r²SCAN+rVV10 gives Sr3Te2Se (P-3m1) (at 600 K) a lattice thermal conductivity of 3.0 W/(m K), an isotopically pure lattice thermal conductivity of 3.0 W/(m K), a lattice thermal conductivity in 100 nm grains of 2.4 W/(m K), a lattice thermal diffusivity of 2.5 mm²/s, an isochoric heat capacity of 1.19 MJ/(m³ K) and a heat capacity weighted anharmonic linewidth percent of frequency of 2.3.

r²SCAN+rVV10 predicts that cubic ZnAl2O4(100) covered by tetragonal CoPt(001) has a shortest distance across of 1.87 Å and an interface dipole of -0.93 eV.

PBE0 gives La at the Hf position adjacent to Mg at the Hf position in monoclinic hafnium(IV) oxide a binding energy (positive if they attract) (La_Hf(-1) + Mg_Hf(-2) → La_Hf–Mg_Hf(-3)) of -0.14 eV.

HSE06 hybrid DFT predicts that CoSi2(001) contact to Si(001) with a seven-fold interface and carbon substituted for silicon there (1.69×10¹⁴ per cm²) (remark: another sort of site lies lower; an idealized interface; the same calculation in r2SCAN failed its lab check) has an electron barrier of 0.72 eV and a hole barrier of 0.43 eV.

r²SCAN+rVV10 with HSE06 band edges predicts that As at the Se position in 3R-tungsten(IV) selenide (site 3a at 0 0 0.25, in the growth that favours it most) has a formation energy with Fermi level in mid gap of 0.20 eV.

r2SCAN meta-GGA gives a He interstitial defect in monoclinic ordered Zr0.5Ti2.5N2 (C2/m, No. 12) a binding energy of one added He atom of -2.72 eV, a volume that one added He atom takes up of 4.0 Å³ and a change of the cell's net moment with one He atom added of 0.00 μB.

r2SCAN meta-GGA gives triclinic FeLa3 (P-1, No. 2) a plasma frequency of 2.16 eV, a rms Fermi velocity of 2.66 ×10⁵ m/s, a resistivity times mean free path of 30.2 ×10⁻¹⁶ Ω m², a lowest plasma frequency of 1.81 eV, a highest plasma frequency of 2.64 eV and a resistivity times mean free path along best axis of 21.8 ×10⁻¹⁶ Ω m².

r2SCAN meta-GGA gives tetragonal Ga2NaPt2 (P4/mbm, No. 127) a width of hyperbolic range of 0.00 eV and a mean interband ε2 from 800 to 2500 nm of 26.

r²SCAN+rVV10 with HSE06 band edges gives the tetragonal Ba2ZnN2(001)/cubic NaBr(100) heterointerface a valence offset (film less substrate) of 2.57 eV and a conduction offset (film less substrate) of -1.59 eV.

r2SCAN meta-GGA gives antifluorite disodium selenide a Frohlich mass (hole) of 2.8 m_e and a Frohlich mass (electron) of 0.26 m_e.

DFT (PBEsol) predicts that orthorhombic GaGd4Hg2Pt (Pmmm, No. 47) (-2.25% uniaxial strain along [010]) has a lowest optical phonon at the zone centre (negative if imaginary) of 13.64 cm⁻¹.

r2SCAN meta-GGA predicts that orthorhombic GePtS (Pca21, No. 29) has a shear modulus of 86.4 GPa, a Young's modulus of 217 GPa, a Poisson ratio of 0.25, a density of 9.70 g/cm³, a hydrostatic bulk modulus of 147 GPa and a universal anisotropy index of 0.30.

r2SCAN meta-GGA predicts that monoclinic Cu8TiZn2 (C2/m, No. 12) has an electrons per atom (filled shells, Ti 3d) of 3.1, a band centre from the Fermi level (filled shells, Ti 3d) of -2.35 eV, an electrons per atom (filled shells, Cu 3d) of 9.8, a band centre from the Fermi level (filled shells, Cu 3d) of -3.41 eV, an electrons per atom (filled shells, Zn 3d) of 10 and a band centre from the Fermi level (filled shells, Zn 3d) of -7.79 eV.

r²SCAN+U gives monoclinic Mo2Ni3O11Te (C2/m, No. 12) a rms displacement at 298 K (Te, a) of 0.065 Å, a rms displacement at 298 K (Te, b) of 0.076 Å, a rms displacement at 298 K (Te, c) of 0.071 Å, a rms displacement at 298 K (O, a) of 0.087 Å, a rms displacement at 298 K (O, b) of 0.086 Å and a rms displacement at 298 K (O, c) of 0.090 Å.

r²SCAN+rVV10 predicts that orthorhombic Sb2Si2Y5 (Cmce, No. 64) has an absorption of a small sphere in water (400 to 700 nm) of 15 μm²/μm³ and an absorption of a small sphere in water (700 to 1350 nm) of 5.7 μm²/μm³.

r²SCAN with HSE06 band edges gives antisite Si on the Mg sublattice in monoclinic ordered MgSiAs0.5P1.5 (C2, No. 5) (in the growth that favours it most) a formation energy with Fermi level at valence band top (charge +2) of -0.79 eV, a formation energy with Fermi level at valence band top (charge +1) of 0.43 eV, a formation energy with Fermi level at valence band top (charge 0) of 1.99 eV and a formation energy with Fermi level at valence band top (charge -1) of 4.37 eV.